{"compound": "cubic Y2O3", "method": "DFT-HSE06", "calculated VBM–CBM gap [eV]": 5.69, "measured": "band gap = 5.6 eV (approximate value)"}
{"compound": "Ba2MgH6", "space_group": "P-3m1", "method": "GW (G₀W₀@r2SCAN)", "calculated VBM–CBM gap [eV]": 4.91}
{"compound": "Rb3Ag2NiCl9", "space_group": "P-3m1", "method": "r2SCAN+U+rVV10", "calculated VBM–CBM gap [eV]": 0.00}
{"compound": "AgMgUS4", "space_group": "Imma", "method": "DFT-r2SCAN", "calculated VBM–CBM gap [eV]": 0.97}
{"compound": "(NH4)2Mn(SO4)F3", "space_group": "P21/c", "method": "DFT-HSE06", "calculated VBM–CBM gap [eV]": 3.85}
{"compound": "Co6OF11", "space_group": "Amm2", "method": "DFT-HSE06", "calculated VBM–CBM gap [eV]": 2.16}
{"compound": "CsCl-type TlBr", "space_group": "Pm-3m", "system": "cell and ions relaxed in r2SCAN+rVV10", "method": "PBE0", "calculated VBM–CBM gap [eV]": 3.09, "measured": "band gap = 2.8 eV"}
{"compound": "WSi2O7", "space_group": "Pmma", "method": "DFT-HSE06", "calculated VBM–CBM gap [eV]": 4.52}
{"compound": "LiNbO3-type ZnSnO3", "space_group": "R3c", "system": "+3% (11-20) biaxial strain, out-of-plane dimension fixed", "method": "DFT-r2SCAN", "calculated VBM–CBM gap [eV]": 1.53, "measured": "unstrained ZnSnO3 (R3c): band gap = 3.4 eV"}
{"compound": "MoAl5", "space_group": "R-3c", "method": "DFT-r2SCAN", "calculated VBM–CBM gap [eV]": 0.00}
{"compound": "ThRh2", "space_group": "P63/mmc", "method": "DFT-r2SCAN", "calculated VBM–CBM gap [eV]": 0.00}
{"compound": "BiCrSe3", "space_group": "P21/m", "method": "r2SCAN+rVV10", "calculated VBM–CBM gap [eV]": 0.35}